We ran r²SCAN on a La2Rh4In3(130) slab (space group Cmce) and found that its work function is 3.5 eV.